Computed values

Ag2Al6AsP3S4 (Pm) / HSE06 / theoretical E_g (direct): 2.86 eV
PrAlGe (I41md) / r2SCAN / nearest-neighbour Al–Ge distance: 2.45 Å / nearest-neighbour Pr–Al distance: 3.25 Å
BaPtF (barium platinum fluoride) (R-3m) / B1WC / theoretical lowest direct band-gap energy E_dir: 1.937 eV
Sc7InN8 (Cmmm) / PBEsol / transverse sound velocity v_t of the polycrystalline aggregate: 5.514 km/s / θ_D^el: 808.0 K
amorphous Zn0.32Al0.25In0.25Zr0.18O1.43 / r2SCAN+rVV10 (remark: a learned potential made the glass; this method failed its lab check; its conductivities tend to be low) / κ_AF at 100 K: 0.425 W m-1 K-1 / κ_AF at 150 K: 0.578 W m-1 K-1 / κ_AF at 200 K: 0.687 W m-1 K-1 / κ_AF at 250 K: 0.763 W m-1 K-1 / κ_AF at 400 K: 0.885 W m-1 K-1 / κ_AF at 500 K: 0.922 W m-1 K-1
AlNbO4 (Pbcn), electrons / HSE06 + SOC / S at carrier concentration 1e+18 cm⁻³ and T = 900 K: -752 μV K⁻¹ / S at carrier concentration 1e+19 cm⁻³ and T = 900 K: -554 μV K⁻¹ / S at carrier concentration 1e+20 cm⁻³ and T = 900 K: -356 μV K⁻¹ / S at carrier concentration 1e+21 cm⁻³ and T = 900 K: -171 μV K⁻¹
Pd2Pt2CoNi intermetallic (P4mm), 1/1 SL / LDA / density of states within about 0.4 eV of the Fermi energy: 1.350 states/eV per atom / near-E_F spin polarization: -38.04 % / largest on-site spin moment: 1.948 Bohr magnetons
KSn2Br5 (potassium tin bromide) (I4/mcm) / r2SCAN+rVV10 / rate of change of the band gap with pressure: -84.0 meV/GPa / theoretical dE_g/d ln V: 1.38 eV / theoretical direct-gap volume deformation potential a_V: 2.75 eV / bulk modulus −V(∂P/∂V): 16.4 GPa
GaB3N2P2, sheet / PBEsol / theoretical lowest direct band-gap energy E_dir: 2.000 eV
Mn2GeTe4 (Pnma) / r2SCAN+rVV10 / magnetisation μ_0M: 0.001 T / spin polarization at the Fermi level: -30 %
La2MgGaSe5 (lanthanum magnesium gallium selenide) (Cmc21) / r2SCAN+rVV10 / absolute value of eQV_zz/h at the gallium nucleus: 21.8 MHz / highest nuclear quadrupole resonance frequency of gallium: 11.2 MHz
C16H30N4O2S2 (P-1) / r2SCAN+rVV10 / EFG V_zz (O): -15.1 ×10²¹ V/m² / EFG asymmetry parameter η at the O site: 0.26 / absolute value of eQV_zz/h at the oxygen nucleus: 9.33 MHz / highest nuclear quadrupole resonance frequency of oxygen: 2.76 MHz / EFG V_zz (S): -19.9 ×10²¹ V/m² / EFG asymmetry parameter η at the S site: 0.99